{"formula": "Ta2 W1 (10-10) surface", "sg": "No. 164", "case": "7.9 Å film", "xc": "r2SCAN", "work function Φ [eV]": 3.9}